Simulation summary

crystal  symmetry  system  theory  remark  result
orthorhombic AlGd₇O₃₂TaV₇  Fmm2  -  HSE06  the magnetic order is undecided  largest atomic moment 6.88 μB; magnetisation 0.13 T; lead of parallel spins over the best other order -1 meV per magnetic atom
Li2SnSiS4  Cm  -  r2SCAN shifted to the HSE06 gap  -  onset of direct absorption at 1 per μm 2.92 eV; calculated onset above band gap 0.08 eV; onset of direct absorption at 10 per μm 3.06 eV; direct absorption at 589 nm 0.00 per μm; efficiency of an ideal solar cell 0.5 μm thick by direct absorption 5.4 %
monoclinic Ag₃P₇Sn  P2₁/m  T = 600 K  r2SCAN  -  cubic forces at classical thermal displacements percent of harmonic 25; four phonon percent of heat carrying phonons scattering 16; tunnelling percent of conductivity 12
NbMnGe  P-62m  -  r2SCAN  -  density 7.93 g/cm³; energy above competing phases -58 meV/atom; cohesive energy 4.95 eV/atom; states at Fermi level 0.57 per eV per atom